DFT results

[DFT (r2SCAN)] platinum gallium arsenide Pt₈Ga₂As (P4/mmm): colour CIELAB (L*) = 85, colour CIELAB (a*) = -1, colour CIELAB (b*) = 1, colour CIELAB (C*) = 1
[r2SCAN+rVV10] Ag₂GeTe₃ (Imm2): colour CIELAB (L*) = 60, colour CIELAB (a*) = 0.00, colour CIELAB (b*) = -4, colour CIELAB (C*) = 4
[DFT (r2SCAN)] NaHg6Tl (P4/mmm): colour CIELAB (L*) = 77, colour CIELAB (a*) = -2, colour CIELAB (b*) = -11, colour CIELAB (C*) = 11
[DFT (r2SCAN)] Nb-Ni-Al compound Nb₃Ni₆Al₂ (Im-3m): colour CIELAB (L*) = 83, colour CIELAB (a*) = 0.00, colour CIELAB (b*) = 2, colour CIELAB (C*) = 2